Simulation summary

Within RPBE, SrPbTi2O6 in Fm-3m is found to have a volume of the unit cell of 507.0 Å³, a number of atoms in the cell of 40 and a volume per atom of 12.67 Å³.
Within PET-OMat-S (machine-learned potential), K in Im-3m is found to have a conventional cell volume of 145.7 Å³ and a number of atoms in the cell of 2.
IrRuGe4 in P4/mmm was studied in MACE-MPA-0 (machine-learned potential), where its unit cell volume (Z = 1) equals 103.8 Å³ and its volume per atom equals 17.30 Å³.
ZnFe2F6 in P42/mnm was studied in r2SCAN+U, where its conventional cell volume (18 atoms) equals 215.8 Å³.
Within r2SCAN, Ba2CdAs2 in Cmc21 is found to have a volume of the conventional unit cell (Z = 4) of 657.8 Å³.
Within PET-OMat-S+D3(BJ) (machine-learned potential), CaCuAuSiSe4 in C2 is found to have a volume of the conventional unit cell of 355.7 Å³ and a number of formula units Z of 2.
Within PBEsol, Li2BaTa2O7 in I4/mmm is found to have a volume of the conventional unit cell (Z = 2) of 287.9 Å³.
Within r2SCAN, Cu3BS4 in I-42m is found to have a volume of the conventional unit cell of 250.7 Å³ and a number of formula units Z of 2.